Simulation summary

r2SCAN with spin–orbit coupling predicts that Sc2TeS2 [Immm] (remark: The undoped crystal's own electrons and holes change the coefficient by 10 μV/K or more up to 10¹⁸ per cm³ at 900 K, and the second set's often at heavier doping and lower temperature too. Those values hang on the gap, and on giving electrons and holes the same relaxation time. r2SCAN usually makes a gap too narrow. HSE06 gives these bands a gap of 1.43 eV) has a n_i at 600 K of 3.5e+15 cm^-3 and a n_i at 900 K of 1.9e+17 cm^-3.
HSE06 with spin–orbit coupling gives CaIn4Rh [Pmma] a n_i at 300 K of 3.5e+21 cm^-3, a n_i at 600 K of 3.5e+21 cm^-3 and a n_i at 900 K of 3.5e+21 cm^-3.
HSE06 with spin–orbit coupling gives ordered InAs0.75P0.25 [Pmm2] a n_i at 600 K of 1.6e+16 cm^-3 and a n_i at 900 K of 2.4e+17 cm^-3.
r2SCAN with spin–orbit coupling predicts that CaFS2Sn [P4/nmm] (remark: The undoped crystal's own electrons and holes change the coefficient by 10 μV/K or more up to 10²¹ per cm³ at 300 K, up to 10²¹ at 600 K and up to 10²¹ at 900 K, and the second set's often at heavier doping and lower temperature too. Those values, of which some even have their sign reversed, hang on the overlap, and on giving electrons and holes the same relaxation time. r2SCAN can close a real gap) has a n_i at 300 K of 4.8e+21 cm^-3, a n_i at 600 K of 4.8e+21 cm^-3 and a n_i at 900 K of 4.8e+21 cm^-3.
HSE06 with spin–orbit coupling predicts that SnSr3Te4 [P4/mmm] has a n_i at 600 K of 1.2e+15 cm^-3 and a n_i at 900 K of 6.8e+16 cm^-3.
r2SCAN with spin–orbit coupling predicts that Ag3P7Sn [P2_1/m] (remark: The undoped crystal's own electrons and holes change the coefficient by 10 μV/K or more up to 10¹⁸ per cm³ at 600 K and up to 10¹⁹ at 900 K, and the second set's often at heavier doping and lower temperature too. Those values hang on the gap, and on giving electrons and holes the same relaxation time. r2SCAN usually makes a gap too narrow. HSE06 gives these bands a gap of 1.09 eV) has a n_i at 600 K of 8.9e+16 cm^-3 and a n_i at 900 K of 1.9e+18 cm^-3.
r2SCAN with spin–orbit coupling predicts that AuGeTm [P6_3mc] (remark: The undoped crystal's own electrons and holes change the coefficient by 10 μV/K or more up to 10²⁰ per cm³ at 300 K, up to 10²⁰ at 600 K and up to 10²⁰ at 900 K, and the second set's often at heavier doping and lower temperature too. Those values, of which some even have their sign reversed, hang on the overlap, and on giving electrons and holes the same relaxation time. r2SCAN can close a real gap) has a n_i at 300 K of 1.5e+20 cm^-3, a n_i at 600 K of 2.1e+20 cm^-3 and a n_i at 900 K of 2.8e+20 cm^-3.
r2SCAN with spin–orbit coupling predicts that copper indium selenophosphate [P-31c] (remark: The undoped crystal's own electrons and holes change the coefficient by 10 μV/K or more up to 10¹⁹ per cm³ at 600 K and up to 10²⁰ at 900 K, and the second set's often at heavier doping and lower temperature too. Those values, of which some even have their sign reversed, hang on the gap, and on giving electrons and holes the same relaxation time. r2SCAN usually makes a gap too narrow) has a n_i at 300 K of 8.4e+14 cm^-3, a n_i at 600 K of 5.1e+17 cm^-3 and a n_i at 900 K of 5.9e+18 cm^-3.
HSE06 with spin–orbit coupling predicts that ordered In0.5Ga0.5S [I4/mcm] has a n_i at 300 K of 4.2e+18 cm^-3, a n_i at 600 K of 1.3e+19 cm^-3 and a n_i at 900 K of 2.8e+19 cm^-3.
HSE06 with spin–orbit coupling predicts that ordered Ba0.5Sr0.5Te2 [P4/nbm] has a n_i at 600 K of 8.1e+15 cm^-3 and a n_i at 900 K of 3.6e+17 cm^-3.
HSE06 predicts that half-Heusler ErNiSb has a n_i at 300 K of 1e+16 cm^-3, a n_i at 600 K of 1.6e+18 cm^-3 and a n_i at 900 K of 1.1e+19 cm^-3.
r2SCAN with spin–orbit coupling gives Cs2PbCl6 [Fm-3m] a n_i at 900 K of 1.1e+16 cm^-3.
HSE06 with spin–orbit coupling gives N2ScY [R-3m] a n_i at 600 K of 4.9e+15 cm^-3 and a n_i at 900 K of 2.1e+17 cm^-3.
r2SCAN with spin–orbit coupling predicts that ZrRhP [Pnma] (remark: The undoped crystal's own electrons and holes change the coefficient by 10 μV/K or more up to 10²¹ per cm³ at 300 K, up to 10²¹ at 600 K and up to 10²¹ at 900 K, and the second set's often at heavier doping and lower temperature too. Those values, of which some even have their sign reversed, hang on the overlap, and on giving electrons and holes the same relaxation time. r2SCAN can close a real gap. HSE06 gives these bands no gap) has a n_i at 300 K of 9.9e+19 cm^-3, a n_i at 600 K of 2.1e+20 cm^-3 and a n_i at 900 K of 3.7e+20 cm^-3.
r2SCAN with spin–orbit coupling gives Cd2Sn2As3P [C2] (remark: The undoped crystal's own electrons and holes change the coefficient by 10 μV/K or more up to 10¹⁸ per cm³ at 300 K, up to 10¹⁹ at 600 K and up to 10¹⁹ at 900 K, and the second set's often at heavier doping and lower temperature too. Those values, of which some even have their sign reversed, hang on the gap, and on giving electrons and holes the same relaxation time. r2SCAN usually makes a gap too narrow. HSE06 gives these bands a gap of 0.50 eV) a n_i at 300 K of 3.6e+16 cm^-3, a n_i at 600 K of 6.3e+17 cm^-3 and a n_i at 900 K of 2.5e+18 cm^-3.
r2SCAN with spin–orbit coupling gives Ag2CaS4Sn [I-42m] a n_i at 900 K of 1.5e+16 cm^-3.